Calculated properties

| Crystal | Symmetry | Case | Functional | Remark | Result |
|---|---|---|---|---|---|
| Bi₂MgPt₂Zr | I4̄2d | absolute temperature 300 K | r2SCAN | - | median free path of the heat carriers 72 nm; median vg of heat-carrying phonons 1.8 km/s; median heat-carrier lifetime 38 ps |
| Sc4NiPt2 | R-3m | - | r2SCAN | - | product of resistivity and electron mean free path along the least favourable axis 20.4 ×10⁻¹⁶ Ω m² |
| Ag₂AuBa₂ | Amm2 | - | r2SCAN | - | shear modulus of elasticity 8.6 GPa; elastic modulus (E) 23.7 GPa; transverse contraction ratio 0.37; volumetric mass density 7.34 g/cm3; bulk modulus 31.5 GPa; universal anisotropy index A^U 5.4 |
| RbTlBe2F6 | Imma | - | r2SCAN + SOC | - | hole-band spin splitting 0.00 meV; VB spin-splitting coefficient α 0.00 eV Å; energy separation of the spin-split conduction bands 0.00 meV; conduction-band spin-splitting coefficient α 0.00 eV Å |
| NSc₆Sn₂(111) surface | Fm3̄m | 20.5 Å slab | vdW-DF3-opt2 | doubtful: it includes the strain energy of another functional's geometry | E_surf 1.30 J m-2 |
| Zr5C3N2 | R-3m | (10-110) surface, ending in Zr5C3N2 over Zr5C3N2 | r2SCAN | - | workfunction 2.88 eV |
| BaCuNiSi | P6̄m2 | - | r2SCAN | - | Si 3p orbital occupancy per atom 3.7; occupied Si 3p band center relative to the Fermi level -3.17 eV |
| CaF2 on Si(111) | - | - | r2SCAN+rVV10 | not checked against measurements | high-frequency relative permittivity ε∞ of the film normal to the interface 2.21 |
| Rb2Li14Pb3O14 | Immm | Cr on Li's site, site 8l at 0 0.35 0.27, in the growth that favours it most | r2SCAN with HSE06 band edges | further charges may be stable | defect formation energy at mid-gap 3.13 eV |
| EuGdSe₂ | R3̄m | - | r2SCAN+rVV10 | - | average Bader volume of Eu 20.1 Å³; average Bader volume of Gd 18.4 Å³; average Bader volume of Se 32.4 Å³ |
| Sb₂Te₃(0001) (R3̄m) grown on WS₂(0001) (P6₃/mmc) | - | - | r2SCAN+rVV10 | - | work of separation 0.277 J m-2; minimum interfacial distance 3.48 Å; interface dipole -0.0750 eV |
| AgRbS₄Y₂ | Cmcm | - | r2SCAN+rVV10, without spin-orbit coupling, over all directions | - | effective mass of electrons 0.83 m_0 |
| HfSe₂(0001) (P3̄m1) grown on CaMg₂Bi₂(0001) (P3̄m1) | - | - | r2SCAN+rVV10 | - | work of separation 0.54 J m-2; minimum interfacial distance 2.74 Å; interface dipole 1.34 eV |
| SrSnNb2O8 | C2/m | - | r2SCAN | doubtful | effective mass of electrons 2.87 m_0 |
| CGe₃ | P3m1 | ε_biax = -2.4% in the (101̄0) plane, all other strains zero | TASK | - | mean density of states in a window of roughly ±0.2 eV centred on EF 0.097 states/eV per atom |
| AlCaMgSi₂ | I4̄m2 | - | MACE-MPA-0 (machine-learned potential) | - | Hill shear modulus 23.28 GPa; E_VRH 61.65 GPa; single-crystal elastic constant C11 94.50 GPa; single-crystal elastic constant C12 33.37 GPa; single-crystal elastic constant C13 40.04 GPa; single-crystal elastic constant C33 112.6 GPa |
| K₃O₆PmPr₂ | C2/m | - | r2SCAN | - | effective mass of electrons 0.71 m_0 |
| Tl2MnGaSe4 | I-4 | - | r2SCAN+rVV10 | - | electric field gradient Vzz at Mn 4.20 ×10²¹ V/m²; Mn quadrupolar asymmetry parameter ηQ 0.02; Mn NQCC (absolute value) 33.5 MHz; max. NQR freq. (Mn) 10.0 MHz; electric field gradient Vzz at Ga 3.73 ×10²¹ V/m²; Ga quadrupolar asymmetry parameter ηQ 0.04 |
| InIr₂Y₆ | Immm | - | r2SCAN | - | ε2^inter(0.5 eV) 54; ε2^inter(0.75 eV) 40; ε2^inter(1 eV) 35; ε2^inter(1.25 eV) 30; ε2^inter(1.5 eV) 25; ε2^inter(2 eV) 19 |
| Al₃AsP₂ | I4̄m2 | (001) plane strained biaxially by +0.5% | PBEsol | - | lowest Γ-point phonon frequency excluding acoustic modes (imaginary reported as negative) 102.3 1/cm; κl,avg (300 K) 42.69 W/mK; phonon thermal conductivity perpendicular to the c-axis at 300 K 48.48 W/mK; average lattice thermal conductivity of the isotopically pure crystal at 300 K 42.69 W/mK |
| BaCl₆NaU | P3̄1c | - | r2SCAN+U | - | abs(m_spin) on U (SOC) 2.62 Bohr magnetons; total ms (with SOC) 2.90 μB per formula unit |
| Br₆CrCs₂Mg | C2/m | - | r2SCAN+U+rVV10 | - | magnetic moment 0.40 μB per atom |
| HfS₂(0001) (P3̄m1) contacted by TaO₂(100) (P4₂/mnm) | - | - | r2SCAN+rVV10 with HSE06 band edges | this method failed a lab check: a barrier's change between two metals on one substrate | Schottky barrier Φn 0.27 eV; Schottky barrier Φp 1.58 eV |
| C12H13CuN3O8 | P-1 | - | HSE06 | - | calculated min. direct gap 3.65 eV |